Calculated properties

Ta3Mo3Sb2 (R32) was studied in TM, where its conventional cell volume (hexagonal axes, Z = 3) equals 411.4 Å³. AlIrLu (No. 62) was studied in DFT-PBE, where its conventional cell volume equals 223.0 Å³ and its number of formula units Z equals 4. Within SCAN, Ag2Ga2GeO6 (No. 12) is found to have a conventional cell volume (Z = 2) of 278.0 Å³. CMn3Sn (No. 221) was studied in DFT (r2SCAN), where its conventional cell volume equals 68.50 Å³ and its number of formula units Z equals 1. Within PBE0, phenacite (beryllium silicate) is found to have a conventional cell volume (hexagonal axes, Z = 18) of 1106 Å³. CuRhSnZr (No. 216) was studied in DFT (r2SCAN), where its conventional cell volume (Z = 4) equals 267.7 Å³. Within DFT (r2SCAN), CNSc4 (No. 10) is found to have a conventional cell volume of 101.8 Å³ and a number of formula units Z of 1. MoRuSi (No. 216) was studied in DFT-PBE, where its conventional cell volume equals 195.7 Å³, its number of atoms in the cell equals 12 and its volume per atom equals 16.31 Å³. NaCl-type barium polonide was studied in PBEsol0, where its conventional cell volume equals 354.2 Å³ and its number of formula units Z equals 4. As5Ga2In3 (No. 119) was studied in PET-OMAD-S (machine-learned potential), where its conventional cell volume equals 519.6 Å³ and its number of formula units Z equals 2. Al2O8Si2Sn (No. 15) was studied in DFT (r2SCAN), where its conventional cell volume equals 1442 Å³, its number of formula units Z equals 8 and its volume per atom equals 13.87 Å³. Within HSE06+D3(BJ), B2F8Mg (No. 12) (remark: doubtful) is found to have a conventional cell volume (22 atoms) of 258.2 Å³. Within DFT (r2SCAN), Ca2FePbO6 (I4/m) (remark: not the ground state; doubtful) is found to have a conventional cell volume (20 atoms) of 246.3 Å³. Ti3Rh6Sn2Ge (Immm) was studied in hybrid DFT (HSE06), where its conventional cell volume equals 356.5 Å³ and its number of formula units Z equals 2. Within DFT-PBEsol, Na2O6OsSr (No. 225) is found to have a conventional cell volume of 610.6 Å³ and a number of atoms in the cell of 40. Within hybrid DFT (HSE06), Ca2O6PdZr (No. 225) is found to have a conventional cell volume of 499.0 Å³ and a number of atoms in the cell of 40. PtAu (R-3m) was studied in DFT (r2SCAN), where its conventional cell volume (hexagonal axes) equals 97.86 Å³ and its number of atoms in the cell equals 6. AuCuSiTe3 (No. 4) was studied in DFT (r2SCAN), where its conventional cell volume (12 atoms) equals 331.7 Å³ and its volume per atom equals 27.64 Å³. Within DFT (r2SCAN), GeIn2Se4 (No. 12) is found to have a conventional cell volume of 355.2 Å³, a number of formula units Z of 2 and a volume per atom of 25.37 Å³. Within PET-OMat-S (machine-learned potential), AgCrSSe (No. 160) is found to have a conventional cell volume (hexagonal axes, Z = 3) of 240.4 Å³. Cl12Pb5Sn (No. 12) was studied in r2SCAN+rVV10, where its conventional cell volume equals 1076 Å³ and its number of formula units Z equals 2. Within DFT (r2SCAN), C2In2Nb3Ti (No. 156) is found to have a conventional cell volume (Z = 1) of 124.6 Å³ and a volume per atom of 15.57 Å³. lithium tungstate (No. 13) was studied in DFT (r2SCAN), where its conventional cell volume equals 146.0 Å³ and its number of atoms in the cell equals 14. Hf3N4Ru (No. 65) was studied in HISS (remark: doubtful: the cell's symmetry or starting geometry may have kept it from a lower structure), where its conventional cell volume equals 182.1 Å³ and its number of formula units Z equals 2. Within hybrid DFT (HSE06), Na18PtV5Cl36 (P-1) is found to have a conventional cell volume of 1669 Å³, a number of formula units Z of 1 and a volume per atom of 27.82 Å³. Within r2SCAN+rVV10, Cl4CuPu (No. 15) is found to have a conventional cell volume (Z = 4) of 647.0 Å³ and a volume per atom of 26.96 Å³. Within optB86b-vdW, Br2F4GeRb2 (No. 139) is found to have a conventional cell volume (18 atoms) of 444.2 Å³. CuLaY2 (No. 123) was studied in DFT-PBEsol, where its conventional cell volume (Z = 1) equals 105.4 Å³. Within DFT (r2SCAN), B2Rh3Sc (No. 191) is found to have a conventional cell volume (Z = 1) of 75.30 Å³ and a volume per atom of 12.55 Å³. MgO6Ti2Zn (No. 146) was studied in PET-MAD-S 1.6+D3(BJ) (machine-learned potential), where its conventional cell volume (hexagonal axes) equals 304.3 Å³ and its number of formula units Z equals 3. Within DFT-PBE, As12ErFe4 (No. 204) is found to have a conventional cell volume (34 atoms) of 577.7 Å³. Within DFT (r2SCAN), Rh2AgSn4 (R-3m) is found to have a conventional cell volume (hexagonal axes, 21 atoms) of 444.9 Å³ and a volume per atom of 21.19 Å³.